First-principles data

When Mg2SiGeO6 in C2/m is calculated with DFT (PBEsol), the volume of the unit cell is 173.4 Å³ and the number of atoms in the cell is 20.

We ran PET-OMat-S (machine-learned potential) on Fe3Pt4Ga in Pmmm and found that its volume of the unit cell is 108.2 Å³ and its number of formula units Z is 1.

We ran r2SCAN meta-GGA on Pb7STe6 in C2/m and found that its volume of the unit cell (Z = 2) is 941.7 Å³ and its volume per atom is 33.63 Å³.

When KZn4AsO3 in P-6m2 is calculated with WC, the volume of the unit cell is 146.4 Å³ and the number of atoms in the cell is 9.

When ZrTi3Bi2P2 in P3m1 is calculated with r2SCAN meta-GGA, the volume of the unit cell is 156.9 Å³ and the number of formula units Z is 1.

When LiCa2SbO in P4/mmm is calculated with MACE-MPA-0 (machine-learned potential), the volume of the unit cell (5 atoms) is 101.0 Å³.

When 3C-SiC in F-43m is calculated with DFT (PBEsol), the volume of the unit cell is 83.28 Å³ and the number of atoms in the cell is 8.

When In2AlN2Sb in P3m1 is calculated with DFT-LDA, the volume of the unit cell is 107.5 Å³ and the number of atoms in the cell is 6.

When Ga4Al2PBi2Sb3 in P1 is calculated with DFT (PBEsol), the volume of the unit cell is 336.5 Å³, the number of formula units Z is 1 and the volume per atom is 28.04 Å³.

When Ti2RuZn in P4/mmm is calculated with r2SCAN meta-GGA, the volume of the unit cell (Z = 1) is 59.28 Å³.

We ran r2SCAN meta-GGA on AgBO2 in C2/c and found that its volume of the unit cell is 195.2 Å³ and its number of formula units Z is 4.

We ran vdW-DF2 on CoO2 in R-3m and found that its volume of the unit cell (hexagonal axes, Z = 3) is 96.30 Å³.

When Lu2InS in R-3m is calculated with SOGGA, the volume of the unit cell (hexagonal axes, Z = 3) is 265.4 Å³.

We ran r2SCAN meta-GGA on YbAu3 in Pmmn and found that its volume of the unit cell (8 atoms) is 157.0 Å³.

We ran r2SCAN meta-GGA on V4Mn5Co in P4/m and found that its volume of the unit cell (Z = 1) is 128.9 Å³.

We ran HSEsol on Ge38Sb7PI8 in R3 and found that its volume of the unit cell (hexagonal axes, 162 atoms) is 3758 Å³ and its volume per atom is 23.20 Å³.